First-principles data

Calculations on LiVHP₃O₁₀ (Pca2₁) with PBEsol+U+V (each end's U and V by linear response) yield an average potential vs. Li metal for complete Li removal, calculated with PBEsol+U+V of 3.97 V. With r²SCAN, we obtain for Ti₅VC₃ (C2/m) a CIE L* of 74, a redness (a*) of -1, a CIELAB b* of 0.00 and a C* value in CIELAB color space of 1. With r²SCAN+rVV10 with HSE06 band edges, we obtain for a substitutional vanadium impurity at the Zn site in ordered Hg₀.₂₅Zn₀.₇₅Te (Pmn2₁) (at (0, 0.83, 0.5), Wyckoff 2a) (remark: further charges may be stable) a zero-phonon line for electron capture in charge state +1 of 0.90 eV, a lattice relaxation energy for electron capture by the +1 charge state of 0.22 eV, an average phonon energy for electron capture in charge state +1 of 14 meV, a lower-bound estimate of the Huang–Rhys parameter S for electron trapping in charge state +1 of 15.4, a configuration-coordinate crossing-point barrier for electron capture by the +1 charge state of 0.52 eV and a vertical emission energy for radiative electron capture by the +1 state of 0.68 eV. With r²SCAN+U, we obtain for AgNi(SO₄)F (P1̄) an EFG Vzz (F) of 9.25 ×10²¹ V/m² and a F quadrupolar asymmetry parameter ηQ of 0.73. With r²SCAN, we obtain for LaPdZn₄ (Pmma) a minimum Pd–Zn interatomic distance of 2.45 Å and a minimum La–Pd interatomic distance of 2.81 Å. Calculations on Y₂Ni₃Zn (P6₃/mmc) with r²SCAN yield a ρλ along the worst axis of 21.5 ×10⁻¹⁶ Ω m². Calculations on LaRu₂Si₂ (I4/mmm) with r²SCAN yield a phonon energy at 50% accumulation of the 77 K electrical resistivity of 14 meV. Calculations on VRh (P2/m) with HSE06 yield an average DOS within approximately ±0.4 eV of the Fermi level of 0.480 states/eV per atom. Calculations on Ru₅PdAl₆ (Immm) with r²SCAN yield a Ru 4d electron count per atom (filled states) of 7.7, a normalized first moment of the occupied Ru 4d projected density of states about EF of -2.05 eV, a Pd 4d electron count per atom (filled states) of 9.3, a normalized first moment of the occupied Pd 4d projected density of states about EF of -3.84 eV, an Al 3p electron count per atom (filled states) of 2.0 and a normalized first moment of the occupied Al 3p projected density of states about EF of -3.74 eV. With LDA, we obtain for Ag2ZnSiS2Se2 (Fmm2) an electron effective mass m* of 0.11 m₀. With r²SCAN+rVV10, we obtain for K₂GdP₂S₇ (C2) a Weiss temperature θW of -0.16 K. With HSE06 + SOC, we obtain for Au2HfTe3 (C2/m) a Seebeck coefficient along the maximum-conductivity direction at zero doping and T = 600 K of -123 μV/K, a Seebeck coefficient along the maximum-conductivity direction at zero doping and T = 900 K of -65 μV/K, an undoped Seebeck coefficient along the second-best conducting direction at 600 K of 45 μV/K, an undoped Seebeck coefficient along the second-best conducting direction at 900 K of -28 μV/K, a thermoelectric power of the undoped crystal along its least conducting principal axis at 600 K of -138 μV/K and a thermoelectric power of the undoped crystal along its least conducting principal axis at 900 K of -106 μV/K. Calculations on La2IrGe3 (Fmmm) with r²SCAN yield an average Bader charge of La of 1.58 e, an average Bader charge of Ir of -1.38 e and an average Bader charge of Ge of -0.59 e. With PBEsol, we obtain for NaICl₂ (C2/c) (remark: doubtful) a harmonic mean of the directional hole effective masses of 1.659 m₀. With HSE06 + SOC, we obtain for an InAs₁₋ₓPₓ (x = 0.9375)/InₓGa₁₋ₓAs (x = 0.5625) heterostructure on InP(110) an Ec(second layer) - Ec(first layer) of -0.299 eV, an Ev(first layer) - Ev(second layer) of -0.406 eV, a theoretical band gap Eg of the first layer of 1.313 eV and a theoretical band gap Eg of the second layer of 0.608 eV. With r²SCAN, we obtain for Sc₂AgAu₄Al (R3̄m) an imaginary part of the interband dielectric function at 0.5 eV of 130, an imaginary part of the interband dielectric function at 0.75 eV of 66, an imaginary part of the interband dielectric function at 1 eV of 44, an imaginary part of the interband dielectric function at 1.25 eV of 23, an imaginary part of the interband dielectric function at 1.5 eV of 14 and an imaginary part of the interband dielectric function at 2 eV of 6.8.